{"formula": "CrSrO4", "sg": "Pnma", "case": "at the lattice parameters of BaCrO4", "xc": "DFT-r2SCAN", "onset of strong absorption (10 per μm) [eV]": 2.914, "reflectance at 589 nm [%]": 16.34, "refractive index at 589 nm": 2.357, "extinction coefficient at 589 nm": 0.000, "refractive index at 193 nm": 2.300, "extinction coefficient at 193 nm": 1.332, "experiment": "unstrained CrSrO4 (P21/c): refractive index = 2.01"}
{"formula": "Sn2Pb2SeTe2S", "sg": "Pm", "xc": "DFT-PBEsol", "onset of strong absorption (10 per μm) [eV]": 0.896, "reflectance at 589 nm [%]": 65.86, "refractive index at 589 nm": 4.825, "extinction coefficient at 589 nm": 4.754, "refractive index at 193 nm": 1.230, "extinction coefficient at 193 nm": 1.824}